r2SCAN+rVV10 predicts that monoclinic KYCuBr6 (C2, No. 5) has a conduction-band density-of-states effective mass of 7.5 m_0, a 300 K effective density of conduction-band states N_C of 5.1e+20 cm^-3, a separation between the lowest conduction band and the next one of the same spin of 3.23 eV, a hole effective mass m_p* of 24 m_0, a hole DOS effective mass of 15 m_0 and a hole effective density of states (Nv) at 300 K of 1.4e+21 cm^-3.
r2SCAN+rVV10 gives K3La2PmTe6 (C2/m) a conduction-band density-of-states effective mass of 1.4 m_0, a 300 K effective density of conduction-band states N_C of 4.1e+19 cm^-3, an energy separation to the next conduction band of 0.23 eV, a hole effective mass m_p* of 0.72 m_0, a hole DOS effective mass of 1.3 m_0 and a hole effective density of states (Nv) at 300 K of 3.6e+19 cm^-3.
r2SCAN predicts that orthorhombic Cs(NH3)NH2 (Pnma, No. 62) has a conduction-band density-of-states effective mass of 0.43 m_0, a 300 K effective density of conduction-band states N_C of 7.1e+18 cm^-3, an energy separation to the next conduction band of 1.18 eV, a hole effective mass m_p* of 7.2 m_0, a hole DOS effective mass of 13 m_0 and a hole effective density of states (Nv) at 300 K of 1.2e+21 cm^-3.
r2SCAN predicts that rhombohedral RaAl2Sb2O7 (R32, No. 155) has a conduction-band density-of-states effective mass of 3.5 m_0, a 300 K effective density of conduction-band states N_C of 1.6e+20 cm^-3, an energy separation to the next conduction band of 1.11 eV, a hole effective mass m_p* of 2.4 m_0, a hole DOS effective mass of 2.6 m_0 and a hole effective density of states (Nv) at 300 K of 1e+20 cm^-3.
r2SCAN+rVV10 gives trigonal hafnium molybdate (HfMo2O8) (P-3m1, No. 164) a conduction-band density-of-states effective mass of 2.5 m_0, a 300 K effective density of conduction-band states N_C of 9.6e+19 cm^-3, an energy separation to the next conduction band of 0.00 eV, a hole effective mass m_p* of 4.1 m_0, a hole DOS effective mass of 12 m_0 and a hole effective density of states (Nv) at 300 K of 1.1e+21 cm^-3.
r2SCAN gives tetragonal LaZnPO (P4/nmm, No. 129) a conduction-band density-of-states effective mass of 0.35 m_0, a 300 K effective density of conduction-band states N_C of 5.1e+18 cm^-3, an energy separation to the next conduction band of 0.74 eV, a hole effective mass m_p* of 0.53 m_0, a hole DOS effective mass of 1.7 m_0 and a hole effective density of states (Nv) at 300 K of 5.6e+19 cm^-3.
r2SCAN gives rhombohedral BiCuF6 (R-3, No. 148) a conduction-band density-of-states effective mass of 14 m_0, a 300 K effective density of conduction-band states N_C of 1.4e+21 cm^-3, a separation between the lowest conduction band and the next one of the same spin of 0.02 eV, a hole effective mass m_p* of 1.0 m_0, a hole DOS effective mass of 1.1 m_0 and a hole effective density of states (Nv) at 300 K of 2.9e+19 cm^-3.
r2SCAN+rVV10 predicts that triclinic C24H34N2O12 (P-1, No. 2) has a conduction-band density-of-states effective mass of 9.5 m_0, a 300 K effective density of conduction-band states N_C of 7.3e+20 cm^-3, an energy separation to the next conduction band of 0.04 eV, a hole effective mass m_p* of 9.7 m_0, a hole DOS effective mass of 11 m_0 and a hole effective density of states (Nv) at 300 K of 8.9e+20 cm^-3.
r2SCAN gives β-LiAsSe2 a conduction-band density-of-states effective mass of 1.2 m_0, a 300 K effective density of conduction-band states N_C of 3.3e+19 cm^-3, an energy separation to the next conduction band of 1.46 eV, a hole effective mass m_p* of 0.80 m_0, a hole DOS effective mass of 1.9 m_0 and a hole effective density of states (Nv) at 300 K of 6.6e+19 cm^-3.
r2SCAN+rVV10 predicts that orthorhombic Ra2SrCl6 (Immm, No. 71) has a conduction-band density-of-states effective mass of 0.39 m_0, a 300 K effective density of conduction-band states N_C of 6e+18 cm^-3, an energy separation to the next conduction band of 0.59 eV, a hole effective mass m_p* of 2.3 m_0, a hole DOS effective mass of 5.3 m_0 and a hole effective density of states (Nv) at 300 K of 3.1e+20 cm^-3.
r2SCAN predicts that CaB3O5(OH) (Pna21) has a conduction-band density-of-states effective mass of 0.66 m_0, a 300 K effective density of conduction-band states N_C of 1.4e+19 cm^-3, an energy separation to the next conduction band of 0.36 eV, a hole effective mass m_p* of 9.0 m_0, a hole DOS effective mass of 10 m_0 and a hole effective density of states (Nv) at 300 K of 8.1e+20 cm^-3.
r2SCAN+rVV10 gives triclinic C17H17N3O3 (P-1, No. 2) a conduction-band density-of-states effective mass of 4.2 m_0, a 300 K effective density of conduction-band states N_C of 2.2e+20 cm^-3, an energy separation to the next conduction band of 0.10 eV, a hole effective mass m_p* of 7.1 m_0, a hole DOS effective mass of 5.4 m_0 and a hole effective density of states (Nv) at 300 K of 3.1e+20 cm^-3.
r2SCAN predicts that monoclinic CuScAs2O7 (C2, No. 5) has a conduction-band density-of-states effective mass of 0.48 m_0, a 300 K effective density of conduction-band states N_C of 8.3e+18 cm^-3, an energy separation to the next conduction band of 1.79 eV, a hole effective mass m_p* of 5.6 m_0, a hole DOS effective mass of 9.9 m_0 and a hole effective density of states (Nv) at 300 K of 7.8e+20 cm^-3.
r2SCAN+U predicts that orthorhombic Mg2VO2(BO3) (Pbam, No. 55) has a conduction-band density-of-states effective mass of 10 m_0, a 300 K effective density of conduction-band states N_C of 8.1e+20 cm^-3, a separation between the lowest conduction band and the next one of the same spin of 0.00 eV, a hole effective mass m_p* of 11 m_0, a hole DOS effective mass of 12 m_0 and a hole effective density of states (Nv) at 300 K of 1e+21 cm^-3.
r2SCAN+rVV10 gives triclinic C20H12AgN3O3 (P-1, No. 2) a conduction-band density-of-states effective mass of 4.6 m_0, a 300 K effective density of conduction-band states N_C of 2.5e+20 cm^-3, an energy separation to the next conduction band of 0.10 eV, a hole effective mass m_p* of 26 m_0, a hole DOS effective mass of 11 m_0 and a hole effective density of states (Nv) at 300 K of 9.6e+20 cm^-3.
r2SCAN+rVV10 predicts that C5H9N2O8Tb (C2221) has a conduction-band density-of-states effective mass of 9.0 m_0, a 300 K effective density of conduction-band states N_C of 6.8e+20 cm^-3, an energy separation to the next conduction band of 0.01 eV, a hole effective mass m_p* of 6.8 m_0, a hole DOS effective mass of 7.0 m_0 and a hole effective density of states (Nv) at 300 K of 4.6e+20 cm^-3.
r2SCAN+U predicts that triclinic MnMoO3(SeO3)·H2O (P-1, No. 2) has a conduction-band density-of-states effective mass of 5.1 m_0, a 300 K effective density of conduction-band states N_C of 2.9e+20 cm^-3, a separation between the lowest conduction band and the next one of the same spin of 0.17 eV, an energy separation to the opposite-spin conduction band minimum of 0.08 eV, a hole effective mass m_p* of 8.0 m_0 and a hole DOS effective mass of 4.5 m_0.
r2SCAN predicts that orthorhombic SrNp(PO4)2 (Cmce, No. 64) has a conduction-band density-of-states effective mass of 11 m_0, a 300 K effective density of conduction-band states N_C of 9.5e+20 cm^-3, a separation between the lowest conduction band and the next one of the same spin of 0.00 eV, a hole DOS effective mass of 29 m_0, a hole effective density of states (Nv) at 300 K of 3.8e+21 cm^-3 and a splitting between the top valence band and the next same-spin band of 0.00 eV.
r2SCAN+U predicts that triclinic FeTc2F8 (P-1, No. 2) has a conduction-band density-of-states effective mass of 32 m_0, a 300 K effective density of conduction-band states N_C of 4.4e+21 cm^-3, a separation between the lowest conduction band and the next one of the same spin of 0.00 eV, a hole DOS effective mass of 30 m_0, a hole effective density of states (Nv) at 300 K of 4.2e+21 cm^-3 and a splitting between the top valence band and the next same-spin band of 0.85 eV.
r2SCAN+rVV10 gives triclinic C24H30N8O6S2 (P-1, No. 2) a conduction-band density-of-states effective mass of 7.0 m_0, a 300 K effective density of conduction-band states N_C of 4.7e+20 cm^-3, an energy separation to the next conduction band of 1.23 eV, a hole effective mass m_p* of 21 m_0, a hole DOS effective mass of 10 m_0 and a hole effective density of states (Nv) at 300 K of 8.1e+20 cm^-3.
r2SCAN predicts that rhombohedral actinium oxyfluoride (AcOF) (R-3m, No. 166) has a conduction-band density-of-states effective mass of 0.39 m_0, a 300 K effective density of conduction-band states N_C of 6.2e+18 cm^-3, an energy separation to the next conduction band of 1.81 eV, a hole effective mass m_p* of 2.1 m_0, a hole DOS effective mass of 6.6 m_0 and a hole effective density of states (Nv) at 300 K of 4.2e+20 cm^-3.
r2SCAN gives ReP2O7 (P-1) a conduction-band density-of-states effective mass of 3.7 m_0, a 300 K effective density of conduction-band states N_C of 1.8e+20 cm^-3, a separation between the lowest conduction band and the next one of the same spin of 0.05 eV, a hole effective mass m_p* of 6.7 m_0, a hole DOS effective mass of 9.3 m_0 and a hole effective density of states (Nv) at 300 K of 7.1e+20 cm^-3.
r2SCAN+rVV10 predicts that rhombohedral TlPbTeI (R3m, No. 160) has a conduction-band density-of-states effective mass of 1.4 m_0, a 300 K effective density of conduction-band states N_C of 4.3e+19 cm^-3, an energy separation to the next conduction band of 1.08 eV, a hole effective mass m_p* of 0.34 m_0, a hole DOS effective mass of 0.33 m_0 and a hole effective density of states (Nv) at 300 K of 4.8e+18 cm^-3.
r2SCAN gives rhombohedral CaLaNS (R3m, No. 160) a conduction-band density-of-states effective mass of 1.7 m_0, a 300 K effective density of conduction-band states N_C of 5.7e+19 cm^-3, an energy separation to the next conduction band of 2.10 eV, a hole effective mass m_p* of 3.0 m_0, a hole DOS effective mass of 15 m_0 and a hole effective density of states (Nv) at 300 K of 1.5e+21 cm^-3.
r2SCAN gives cubic Tl2CeUO6 (Fm-3m, No. 225) a conduction-band density-of-states effective mass of 28 m_0, a 300 K effective density of conduction-band states N_C of 3.6e+21 cm^-3, an energy separation to the next conduction band of 0.09 eV, a hole effective mass m_p* of 0.73 m_0, a hole DOS effective mass of 2.0 m_0 and a hole effective density of states (Nv) at 300 K of 6.9e+19 cm^-3.
r2SCAN gives Li4BaN2 (I41/amd) a conduction-band density-of-states effective mass of 0.34 m_0, a 300 K effective density of conduction-band states N_C of 4.9e+18 cm^-3, an energy separation to the next conduction band of 0.93 eV, a hole effective mass m_p* of 3.6 m_0, a hole DOS effective mass of 7.3 m_0 and a hole effective density of states (Nv) at 300 K of 4.9e+20 cm^-3.
r2SCAN predicts that monoclinic red prussiate of potash (K3Fe(CN)6) (P21/c, No. 14) has a conduction-band density-of-states effective mass of 21 m_0, a 300 K effective density of conduction-band states N_C of 2.5e+21 cm^-3, a separation between the lowest conduction band and the next one of the same spin of 0.00 eV, a hole DOS effective mass of 23 m_0, a hole effective density of states (Nv) at 300 K of 2.8e+21 cm^-3 and a splitting between the top valence band and the next same-spin band of 0.00 eV.
r2SCAN+rVV10 predicts that triclinic C6H16Cl2P2Sn (P-1, No. 2) has a conduction-band density-of-states effective mass of 2.3 m_0, a 300 K effective density of conduction-band states N_C of 9e+19 cm^-3, an energy separation to the next conduction band of 0.08 eV, a hole effective mass m_p* of 4.0 m_0, a hole DOS effective mass of 5.5 m_0 and a hole effective density of states (Nv) at 300 K of 3.3e+20 cm^-3.
r2SCAN predicts that Sr2ZnWO6 (Fm-3m) has a conduction-band density-of-states effective mass of 4.8 m_0, a 300 K effective density of conduction-band states N_C of 2.6e+20 cm^-3, an energy separation to the next conduction band of 0.36 eV, a hole effective mass m_p* of 0.82 m_0, a hole DOS effective mass of 8.9 m_0 and a hole effective density of states (Nv) at 300 K of 6.6e+20 cm^-3.
r2SCAN gives triclinic Ca5TiSn4(BO3)10 (P-1, No. 2) a conduction-band density-of-states effective mass of 12 m_0, a 300 K effective density of conduction-band states N_C of 1.1e+21 cm^-3, an energy separation to the next conduction band of 0.00 eV, a hole effective mass m_p* of 7.2 m_0, a hole DOS effective mass of 9.6 m_0 and a hole effective density of states (Nv) at 300 K of 7.5e+20 cm^-3.
r2SCAN+rVV10 predicts that tetragonal CH3LaO7S (P43, No. 78) has a conduction-band density-of-states effective mass of 10 m_0, a 300 K effective density of conduction-band states N_C of 8.4e+20 cm^-3, an energy separation to the next conduction band of 0.00 eV, a hole effective mass m_p* of 5.4 m_0, a hole DOS effective mass of 5.3 m_0 and a hole effective density of states (Nv) at 300 K of 3e+20 cm^-3.
r2SCAN+U predicts that orthorhombic CsRb2U2O7 (Cmcm, No. 63) has a conduction-band density-of-states effective mass of 31 m_0, a 300 K effective density of conduction-band states N_C of 4.3e+21 cm^-3, a separation between the lowest conduction band and the next one of the same spin of 0.00 eV, an energy separation to the opposite-spin conduction band minimum of 0.03 eV, a hole DOS effective mass of 29 m_0 and a hole effective density of states (Nv) at 300 K of 3.9e+21 cm^-3.